First-principles data

compound; symmetry; functional; field gradient Vzz (Mo) [×10²¹ V/m²]; field gradient's asymmetry (Mo); quadrupole coupling size (Mo) [MHz]; highest NQR line (Mo) [MHz]; field gradient Vzz (N) [×10²¹ V/m²]; field gradient's asymmetry (N)
Li6 Mo1 N4; P42/nmc, no. 137; r2SCAN; 9.46; 0.00; 5.03; 1.51; 1.31; 0.91